Simulation summary

DyPtSi (Pnma) was studied in DFT (r2SCAN), where its mean Bader basin volume (Dy) equals 15.4 Å³, its mean Bader basin volume (Pt) equals 24.4 Å³ and its mean Bader basin volume (Si) equals 15.7 Å³.
Within DFT (r2SCAN), Co₂FeNRh (P4/mmm) is found to have a mean Bader basin volume (Fe) of 9.5 Å³, a mean Bader basin volume (Co) of 9.9 Å³, a mean Bader basin volume (Rh) of 16.9 Å³ and a mean Bader basin volume (N) of 8.1 Å³.
Within DFT (r2SCAN), Al₂Ni₄Sc₃ (C2/m) is found to have a mean Bader basin volume (Sc) of 11.4 Å³, a mean Bader basin volume (Ni) of 21.1 Å³ and a mean Bader basin volume (Al) of 10.6 Å³.
Within DFT (r2SCAN), AuIrS₂ (C2/c) is found to have a mean Bader basin volume (Au) of 24.5 Å³, a mean Bader basin volume (Ir) of 15.5 Å³ and a mean Bader basin volume (S) of 17.3 Å³.
Within DFT (r2SCAN), Co4AuSe8 (F-43m) is found to have a mean Bader basin volume (Co) of 10.4 Å³, a mean Bader basin volume (Au) of 24.6 Å³ and a mean Bader basin volume (Se) of 23.5 Å³.
Pu2Tc2Ge2C (C2/m) was studied in DFT (r2SCAN), where its mean Bader basin volume (Pu) equals 20.7 Å³, its mean Bader basin volume (Tc) equals 17.4 Å³, its mean Bader basin volume (Ge) equals 19.5 Å³ and its mean Bader basin volume (C) equals 11.9 Å³.
AsCs₂Cu (Cmcm) was studied in r2SCAN+rVV10, where its mean Bader basin volume (Cs) equals 36.9 Å³, its mean Bader basin volume (Cu) equals 23.1 Å³ and its mean Bader basin volume (As) equals 37.6 Å³.